r2SCAN+rVV10 run on Ti2TeSe6 (C2/m) finished: energy above the convex hull = 30 meV per atom, cohesive energy E_c = 4.02 eV/atom, density ρ = 5.21 g/cm^3, formation energy with SOC = -0.839 eV/atom
DFT-r2SCAN run on CaCuAu11 (C2/m, no. 12) finished: C_abs/V of a small sphere in water (400–700 nm) = 27 μm²/μm³, C_abs/V of a small sphere in water (700–1350 nm) = 3.3 μm²/μm³
r2SCAN+U run on CaCoO3 (C2/c, no. 15) finished: principal EFG component V_zz at the Ca site = 1.94 ×10²¹ V/m², η of the EFG at Ca = 0.59, absolute value of eQV_zz/h at the calcium nucleus = 1.92 MHz, highest NQR transition frequency for Ca = 0.396 MHz, principal EFG component V_zz at the Co site = 10.0 ×10²¹ V/m², η of the EFG at Co = 0.08
DFT-HSE06 run on FeC6O4Cl2·3H2O (C2/c, no. 15) finished: maximum magnitude of the atomic-sphere moment μ(Fe) = 3.52 μ_B
r2SCAN+SOC run on Bi6GeTe10 (R-3m, no. 166), holes in the valence band (remark: The undoped crystal's own electrons and holes change the coefficient by 10 μV/K or more up to 10¹⁹ per cm³ at 300 K, up to 10²⁰ at 600 K and up to 10²⁰ at 900 K, and the second set's often at heavier doping and lower temperature too. Those values, of which some even have their sign reversed, hang on the gap, and on giving electrons and holes the same relaxation time. r2SCAN usually makes a gap too narrow. HSE06 gives these bands a gap of 0.02 eV) finished: Seebeck coefficient at 600 K and a carrier concentration of 1e+18 cm⁻³ = 9 uV/K, Seebeck coefficient at 600 K and a carrier concentration of 1e+19 cm⁻³ = 65 uV/K, Seebeck coefficient at 600 K and a carrier concentration of 1e+20 cm⁻³ = 167 uV/K
DFT-PBEsol run on NiAgAl (Cmcm, no. 63) finished: computed energy gap = 0.0 eV
r2SCAN+U+rVV10 run on BaMnGe2Cl8 (P-1, no. 2) finished: saturation magnetic polarisation J_s = 0.18 T
DFT-r2SCAN run on BaCaTi2N4 (P4mm) (remark: signs depend on the cell's orientation) finished: electro-optic coefficient r51 = -1.15 pm/V, electro-optic coefficient r13 = -0.80 pm/V, electro-optic coefficient r33 = 0.11 pm/V
DFT-r2SCAN run on ScIn2NpO8 (Cmmm, no. 65) finished: a-axis hole effective mass = 0.38 m_0, hole mass parallel to the c-axis = 8.3 m_0, b-axis hole effective mass = 19 m_0
DFT-r2SCAN run on Y2AsO (R-3m, no. 166) finished: ε′(633 nm) = 2.6, absorptive part ε_2 of the complex permittivity for 633 nm light = 7.3
DFT-r2SCAN run on NiZnGe (I4/mmm, no. 139) finished: G = 47.1 GPa, Young's modulus = 125 GPa, Poisson's ratio ν = 0.33, density ρ = 7.43 g/cm^3, bulk modulus (K) = 120 GPa, universal anisotropy factor A_U = 0.43
DFT-r2SCAN run on Gd5Y3O12 (I212121, no. 24), absolute temperature 600 K finished: lattice component of thermal conductivity (κ_l) = 4.8 W/m·K, κ_L (isotopically pure) = 4.8 W/m·K, lattice thermal conductivity κ_L for 100 nm grains = 3.1 W/m·K, lattice heat diffusivity = 1.9 mm²/s, constant-volume volumetric heat capacity ρc_v = 2.55 MJ/(m³ K), heat-capacity-weighted mean anharmonic linewidth relative to frequency (%) = 3.3
DFT-r2SCAN run on Ca2LaPt (Pnma) finished: cell volume per atom = 32 Å^3/atom
r2SCAN+rVV10 run on Si2C2H3Cl5 (P-1, no. 2) finished: elastic constant C11 = 20.2 GPa, elastic constant C12 = 4.4 GPa, elastic constant C13 = 3.7 GPa, elastic constant C22 = 18.8 GPa, elastic constant C23 = 9.6 GPa, elastic constant C33 = 22.1 GPa
r2SCAN+U run on CaAgCoF6 (Cc, no. 9) finished: magnetic moment per atom = 0.0 μ_B/atom
r2SCAN+SOC run on Rb5InPb8 (R-3m, no. 166), holes in the valence band (remark: The undoped crystal's own electrons and holes change the coefficient by 10 μV/K or more up to 10¹⁹ per cm³ at 600 K and up to 10²⁰ at 900 K, and the second set's often at heavier doping and lower temperature too. Those values hang on the gap, and on giving electrons and holes the same relaxation time. r2SCAN usually makes a gap too narrow. HSE06 gives these bands a gap of 0.50 eV) finished: Seebeck coefficient at 900 K and a carrier concentration of 1e+19 cm⁻³ = 75 uV/K, Seebeck coefficient at 900 K and a carrier concentration of 1e+20 cm⁻³ = 242 uV/K, Seebeck coefficient at 900 K and a carrier concentration of 1e+21 cm⁻³ = 83 uV/K
DFT-r2SCAN run on Sr3(BO3)P (P63/mmc, no. 194) finished: computed energy gap = 2.6 eV
DFT-HSE06 run on chromium selenide bromide (Pmmn, no. 59) finished: computed minimum direct band gap = 1.07 eV
DFT-HSE06 run on Ba4GeSI2 (P2/m) finished: computed minimum direct band gap = 0.31 eV, computed electronic band gap E_g with SOC included = 0.30 eV, computed smallest direct gap including spin–orbit coupling (SOC) = 0.30 eV
r2SCAN+U run on MgFeRhO4 (P4122), at 600 K finished: lattice component of thermal conductivity (κ_l) = 14 W/m·K, κ_L (isotopically pure) = 14 W/m·K, lattice thermal conductivity κ_L for 100 nm grains = 7.6 W/m·K, lattice heat diffusivity = 4.0 mm²/s, constant-volume volumetric heat capacity ρc_v = 3.57 MJ/(m³ K), heat-capacity-weighted mean anharmonic linewidth relative to frequency (%) = 1.3
DFT-r2SCAN run on HgBeS2 (Cm, no. 8) finished: elastic constant C46 = 7.8 GPa
a dielectric-dependent hybrid+SOC run on KNbO3/SrZr0.5Hf0.5O3 on NdScO3(001) finished: band offset VBM(KNbO3) − VBM(SrZr0.5Hf0.5O3) = 0.540 eV, computed energy gap of KNbO3 = 2.856 eV, computed energy gap of SrZr0.5Hf0.5O3 = 6.088 eV
DFT-r2SCAN run on SrCaGa4O8 (Imm2) finished: static dielectric constant κ = 14
r2SCAN+rVV10 run on NH4Zn(NH3)PO4 (P21/c, no. 14) finished: elastic constant C46 = -1.6 GPa
r2SCAN+SOC run on LuHCl (R-3m, no. 166) (remark: The undoped crystal's own electrons and holes change the coefficient by 10 μV/K or more up to 10²⁰ per cm³ at 300 K, up to 10²⁰ at 600 K and up to 10²⁰ at 900 K, and the second set's often at heavier doping and lower temperature too. Those values, of which some even have their sign reversed, hang on the overlap, and on giving electrons and holes the same relaxation time. r2SCAN can close a real gap. HSE06 gives these bands no gap) finished: intrinsic Seebeck coefficient at 300 K = -23 uV/K, intrinsic Seebeck coefficient at 600 K = -32 uV/K, intrinsic Seebeck coefficient at 900 K = -35 uV/K
r2SCAN+rVV10 run on BaTa2S6 (C2/m, no. 12) finished: electron DOS effective mass = 2.6 m_0, effective density of states in the conduction band at 300 K = 1e+20 cm⁻³, E_CB2 − E_CB1 = 0.49 eV, hole mass = 0.75 m_0, hole density-of-states effective mass = 0.73 m_0, effective valence band density of states (300 K) = 1.6e+19 cm⁻³
r2SCAN+U run on Tl2RuO4 (Pnma, no. 62) finished: enthalpy of formation = -0.8 eV/atom
r2SCAN+U run on NiMnTi2O6 (R3, no. 146) finished: lattice vibrational free energy at 50 K = 69 meV per atom, lattice vibrational free energy at 100 K = 68 meV per atom, lattice vibrational free energy at 200 K = 61 meV per atom, lattice vibrational free energy at 298 K = 47 meV per atom, lattice vibrational free energy at 600 K = -32 meV per atom, lattice vibrational free energy at 1000 K = -193 meV per atom
DFT-r2SCAN run on Sr2CuCrO3S (P4/nmm, no. 129) finished: largest sphere-integrated spin magnetisation = 2.23 μ_B
DFT-HSE06 run on Rb3Ac2USe6 (C2/m, no. 12) finished: computed energy gap = 1.4 eV
r2SCAN+rVV10 run on cubic ThGe(100) grown on tetragonal ZnSnSb2(100) finished: shortest distance across the interface = 2.47 angstrom, interface dipole potential = -0.35 eV
evGW0@r2SCAN run on Al2BN3 (Amm2, no. 38) finished: computed energy gap = 4.5 eV